r2SCAN+rVV10 run on C8H6N2O [P21/c] finished: conventional cell volume = 674.6 Å³, number of formula units Z = 4
rVV10 run on C2Ge2Si3Zr [P3m1] finished: unit cell volume = 125.4 Å³, number of atoms in the cell = 8
r2SCAN run on AuCu2Mg [I4/mmm] finished: volume of the conventional unit cell (8 atoms) = 114.9 Å³
B3LYP run on BaHgS2 [Pmc21] finished: unit cell volume = 483.4 Å³, number of formula units Z = 4